We ran DFT-r2SCAN on hexagonal Al2RaO4 in P6_322 and found that its occupation n_3p per Al atom is 0.7, its VBM-referenced center of mass of the occupied Al 3p partial DOS is -2.90 eV, its occupation n_2p per O atom is 5.3 and its VBM-referenced center of mass of the occupied O 2p partial DOS is -1.83 eV. When triclinic ThAg2SrBr8 in P-1 is calculated with r²SCAN+rVV10, the occupation n_4d per Ag atom is 9.9, the VBM-referenced center of mass of the occupied Ag 4d partial DOS is -2.16 eV, the occupation n_6d per Th atom is 2.1, the occupation n_5f per Th atom is 0.6, the VBM-referenced center of mass of the occupied Th 5f partial DOS is -1.87 eV and the occupation n_4p per Br atom is 5.4.